Calculated properties

rhombohedral Na$_{2}$PbHgCl$_{6}$ (space group #146)
functional: DFT-LDA
electron effective mass m*: 0.96 m_e

triclinic C$_{21}$H$_{28}$N$_{2}$O$_{6}$ (space group #1)
functional: r²SCAN+rVV10
electron effective mass m*: 39.00 m_e